When C6H5NO2 (P-1) (at 1 GPa) is calculated with rVV10 (remark: doubtful: two programs disagree under rVV10), the calculated E_g^dir is 3.090 eV.
When K2TlPO4 (Imm2) (+1.5% biaxial strain in the (001) plane) is calculated with HSE06 hybrid DFT, the calculated E_g^dir is 5.074 eV, the hole effective mass m_h* harmonically averaged over directions is 1.252 m_0, the strain energy E_s is 1.305 meV atom⁻¹ and the mean in-plane normal stress in the tension-positive convention is 0.982 GPa.
When the BaAg2SiSe2Te2(1 0 0) surface (C2) (7.3 Å film) is calculated with HISS, the calculated E_g^dir is 2.768 eV.
When IrAlF6 (R-3) is calculated with HSE06 hybrid DFT, the calculated E_g^dir is 4.404 eV.